Calculated properties

Formula  Symmetry  Theory  Shear elastic modulus [GPa]  Elastic modulus (E) [GPa]
Ag₂AsSe₃  Imm2, #44  r2SCAN+rVV10  7  20